{"compound": "CaZrO₃(010) on a WC(101̄0) substrate", "method": "r²SCAN+rVV10", "remark": "it rests on a soft mode; an idealized interface; this method failed its lab check", "reciprocal of the relaxed-ion interface capacitance per unit area [m²/F]": 1.4, "ΔEOT in the static (relaxed-ion) limit [angstrom]": 0.5}
{"compound": "MgF₂(100) on a WC(101̄0) substrate", "method": "r²SCAN+rVV10", "remark": "an idealized interface; this method failed its lab check", "reciprocal of the relaxed-ion interface capacitance per unit area [m²/F]": -1.6, "ΔEOT in the static (relaxed-ion) limit [angstrom]": -0.5}